compound; symmetry; case; method; remark; result
Sr2Ag6P5; I4/mmm; -; r2SCAN; -; "volume-specific absorption cross-section σ_abs/V of a small sphere in H₂O (400–700 nm) 11 μm²/μm³; volume-specific absorption cross-section σ_abs/V of a small sphere in H₂O (700–1350 nm) 8.9 μm²/μm³"
Pu-Ga compound Pu3Ga; Pm-3m; (111) surface, 7.7 Å slab; PBEsol; not the ground state; magnetic moment 4.2 μ_B/atom